## W<sub>2</sub>Co<sub>3</sub>Mo<sub>3</sub> [#5]
MACE-MPA-0 (machine-learned potential) results
cell volume (16 atoms): 221.2 Å³